Ba2MgH6 (space group P-3m1) (gap: G0W0, wavelength: 589, thickness: 500) was studied in r2SCAN with independent particles and G0W0's gap, at long wavelengths, where its n(0) (IPA) equals 1.95 and its Δn(ω→0) in the IPA equals 0.017.